Simulation summary

Calculations on Sc₈Rh in I4/mmm with r2SCAN yield a net magnetic moment of 0.48 μB/formula unit.
Calculations on Ti₄MnIn₂Ga in Pmmm with r2SCAN yield a net magnetic moment of 0.00 μB/formula unit.